Calculated properties

According to DFT-r2SCAN, Bi2TlO4Br (P4/mmm) has an energy above hull of 0.0 meV/atom, a cohesive energy of 3.55 eV/atom, a density of 9.08 g/cm³ and a formation energy with spin-orbit coupling of -1.014 eV/atom.